Computed values

Crystal, Symmetry, Functional, Result
Ni3CrLa2As4, No. 115, r2SCAN, field gradient Vzz (La) 0.33 ×10²¹ V/m²; field gradient's asymmetry (La) 0.35; quadrupole coupling size (La) 1.66 MHz; highest NQR line (La) 0.350 MHz; field gradient Vzz (Cr) 0.41 ×10²¹ V/m²; field gradient's asymmetry (Cr) 0.00
Hf2Co2Sn, P4/mbm, r2SCAN, field gradient Vzz (Hf) 25.7 ×10²¹ V/m²; field gradient's asymmetry (Hf) 0.50; quadrupole coupling size (Hf) 2090 MHz; highest NQR line (Hf) 436 MHz; field gradient Vzz (Co) -4.34 ×10²¹ V/m²; field gradient's asymmetry (Co) 0.80
GaY5S9, No. 2, r²SCAN+rVV10, field gradient Vzz (Ga) -2.98 ×10²¹ V/m²; field gradient's asymmetry (Ga) 0.12; quadrupole coupling size (Ga) 12.3 MHz; highest NQR line (Ga) 6.17 MHz
LaRuGeF, P4/nmm, r2SCAN, field gradient Vzz (F) -0.16 ×10²¹ V/m²; field gradient's asymmetry (F) 0.00
Sn2Ir2Ba2N, No. 12, r2SCAN, field gradient Vzz (N) -1.82 ×10²¹ V/m²; field gradient's asymmetry (N) 0.11; quadrupole coupling size (N) 0.900 MHz; highest NQR line (N) 0.700 MHz
SnGa3Rh4Ca2, No. 115, r2SCAN, field gradient Vzz (Ca) 0.27 ×10²¹ V/m²; field gradient's asymmetry (Ca) 0.52; quadrupole coupling size (Ca) 0.263 MHz; highest NQR line (Ca) 0.055 MHz; field gradient Vzz (Sn) -6.04 ×10²¹ V/m²; field gradient's asymmetry (Sn) 0.00
Ni4Zr3As4, No. 121, r2SCAN, field gradient Vzz (Ni) -2.37 ×10²¹ V/m²; field gradient's asymmetry (Ni) 0.33; quadrupole coupling size (Ni) 9.28 MHz; highest NQR line (Ni) 4.72 MHz
C12H17PS3, P21, r²SCAN+rVV10, field gradient Vzz (P) -0.96 ×10²¹ V/m²; field gradient's asymmetry (P) 0.43
Co2ZnGa, P4/mmm, r2SCAN, field gradient Vzz (Co) -0.63 ×10²¹ V/m²; field gradient's asymmetry (Co) 0.42; quadrupole coupling size (Co) 6.35 MHz; highest NQR line (Co) 1.34 MHz; field gradient Vzz (Zn) -1.81 ×10²¹ V/m²; field gradient's asymmetry (Zn) 0.00
BaRh2P4O14, No. 2, r2SCAN, field gradient Vzz (Ba) 14.0 ×10²¹ V/m²; field gradient's asymmetry (Ba) 0.92; quadrupole coupling size (Ba) 80.0 MHz; highest NQR line (Ba) 45.2 MHz; field gradient Vzz (Rh) 1.72 ×10²¹ V/m²; field gradient's asymmetry (Rh) 0.72
Ce2CaRb2S6, No. 12, r²SCAN+rVV10, field gradient Vzz (Rb) -5.10 ×10²¹ V/m²; field gradient's asymmetry (Rb) 0.21; quadrupole coupling size (Rb) 16.5 MHz; highest NQR line (Rb) 8.29 MHz; field gradient Vzz (Ca) 1.41 ×10²¹ V/m²; field gradient's asymmetry (Ca) 0.38
Rb2Zn3BeF12, R-3m, r2SCAN, field gradient Vzz (Rb) -0.10 ×10²¹ V/m²; field gradient's asymmetry (Rb) 0.00; quadrupole coupling size (Rb) 0.319 MHz; highest NQR line (Rb) 0.160 MHz; field gradient Vzz (Zn) 1.37 ×10²¹ V/m²; field gradient's asymmetry (Zn) 0.50
SnRh2Tl2S6, No. 162, r2SCAN, field gradient Vzz (S) -3.26 ×10²¹ V/m²; field gradient's asymmetry (S) 0.29; quadrupole coupling size (S) 5.47 MHz; highest NQR line (S) 2.78 MHz
AuSbTeO6, No. 163, r2SCAN, field gradient Vzz (O) -11.5 ×10²¹ V/m²; field gradient's asymmetry (O) 0.79; quadrupole coupling size (O) 7.14 MHz; highest NQR line (O) 1.96 MHz
In5Pd2Mg4, No. 10, r2SCAN, field gradient Vzz (Pd) -2.76 ×10²¹ V/m²; field gradient's asymmetry (Pd) 0.51; quadrupole coupling size (Pd) 44.1 MHz; highest NQR line (Pd) 12.6 MHz
Ag2RbCs2Br7, No. 139, r²SCAN+rVV10, field gradient Vzz (Cs) -0.38 ×10²¹ V/m²; field gradient's asymmetry (Cs) 0.00; quadrupole coupling size (Cs) 0.032 MHz; highest NQR line (Cs) 0.007 MHz; field gradient Vzz (Rb) -0.05 ×10²¹ V/m²; field gradient's asymmetry (Rb) 0.00